At the HSE06 level, VRbCsF2Br4 [I-4m2] shows a volume of the conventional unit cell of 593.8 Å³, a number of atoms in the cell of 18 and a volume per atom of 32.99 Å³.
At the PBEsol level, rhombohedral GeTe shows a unit-cell volume (hexagonal axes, 6 atoms) of 156.2 Å³ and a volume per atom of 26.04 Å³.
According to rVV10, Ta3S2 [I4/mmm] (remark: doubtful: two programs disagree under rVV10) has a conventional cell volume of 181.5 Å³ and a number of formula units Z of 2.
At the r²SCAN level, Rb2CsI3Br6 [C2/m] shows a volume of the unit cell (24 atoms) of 938.6 Å³.
At the PET-MAD-S 1.6 (machine-learned potential) level, zincblende AlAs shows a unit cell volume of 183.4 Å³ and a number of formula units Z of 4.
According to PBE+U, Cs3MgFe2F9 [P63/mmc] has a conventional cell volume (30 atoms) of 496.5 Å³.
At the r²SCAN+rVV10 level, SnCs2TeSe2 [C2/m] shows a cell volume of 1023 Å³ and a number of atoms in the cell of 24.
At the r²SCAN+SOC level, Al2W12MoNb [C2/m] shows a conventional cell volume of 507.0 Å³, a number of formula units Z of 2 and a volume per atom of 15.84 Å³.
According to PBEsol, ZnCoNb2 [P4/mmm] has a cell volume V (Z = 1) of 58.28 Å³.
At the MACE-MPA-0 (machine-learned potential) level, Fe4Zr3Sb2 [P-62m] shows a unit cell volume of 160.2 Å³ and a number of formula units Z of 1.
According to HSE06, Mn7Co [Fm-3m] (remark: not the ground state; doubtful) has a volume of the conventional unit cell (Z = 4) of 326.0 Å³.
At the r²SCAN level, Sn6Nb6Y [P6/mmm] shows a volume of the conventional unit cell of 278.1 Å³ and a number of formula units Z of 1.
According to r²SCAN, ZnPb4SeTe4 [Imm2] has a cell volume V of 831.8 Å³ and a number of atoms in the cell of 20.
At the r²SCAN level, Rh2La3B2N3 [I4/mmm] shows a volume of the conventional unit cell of 299.6 Å³ and a number of formula units Z of 2.
At the HSE06 level, ZnCd5SSe5 [R3] shows a cell volume V (hexagonal axes, Z = 3) of 984.9 Å³.
At the LDA level, Pb2STe [R-3m] shows a conventional cell volume (hexagonal axes) of 336.8 Å³ and a number of formula units Z of 3.
At the r²SCAN level, Al3Ir [R-3m] shows a unit-cell volume (hexagonal axes) of 180.7 Å³ and a number of formula units Z of 3.
According to r²SCAN, TmMoO4Br [P-1] has a cell volume V (28 atoms) of 482.2 Å³.
According to LDA, tetragonal SrSnO3 [I4/mcm] has a unit cell volume (Z = 4) of 259.3 Å³.
At the PBEsol level, Nb4TaP5 [P-6m2] shows a unit cell volume of 155.6 Å³, a number of formula units Z of 1 and a volume per atom of 15.56 Å³.
According to HSE06, K2CoF6 [Fm-3m] has a volume of the conventional unit cell of 558.0 Å³, a number of atoms in the cell of 36 and a volume per atom of 15.50 Å³.
At the r²SCAN+rVV10 level, Zr3Ba4S10 [P21/c] shows a conventional cell volume of 888.1 Å³ and a number of atoms in the cell of 34.
At the MACE-MPA-0 (machine-learned potential) level, Nb2W2Ta [I4/mmm] shows a unit-cell volume of 173.2 Å³, a number of formula units Z of 2 and a volume per atom of 17.32 Å³.
At the LDA level, Al2Ga3PSb4 [R3m] shows a volume of the conventional unit cell (hexagonal axes) of 791.6 Å³ and a number of atoms in the cell of 30.